First-principles data

## SrRuBH in P4/nmm
r2SCAN results
cell volume V (Z = 2): 131.7 Å³
volume per atom: 16.46 Å³